When Ga4Se3 (Pnnm, No. 58) is calculated with r²SCAN+rVV10, the unit cell volume (28 atoms) is 632.8 Å³.
We ran r2SCAN on Sc5NCl8 (C2/m) and found that its conventional cell volume is 578.8 Å³ and its number of atoms in the cell is 28.
We ran r2SCAN on Gd6WO12 (R-3) and found that its unit cell volume (hexagonal axes) is 803.1 Å³ and its number of atoms in the cell is 57.
We ran PET-OMat-S (machine-learned potential) on AsGa3P2 (P-4m2, No. 115) and found that its cell volume is 261.6 Å³, its number of atoms in the cell is 12 and its volume per atom is 21.80 Å³.